Simulation summary

Nb-W-Mo compound NbW2Mo8 (C2/m), (5 1 -1) slab; DFT (r2SCAN); surface energy: 3.09 J/m2